Calculated properties

Ti4Ta2O13 (C2/m, monoclinic) / DFT-r2SCAN / volume of the conventional unit cell (38 atoms) 481.8 Å³
ordered AlAs0.5Sb0.5 (R3m, rhombohedral) / DFT-PBEsol / conventional cell volume (hexagonal axes, 24 atoms) 622.1 Å³ / volume per atom 25.92 Å³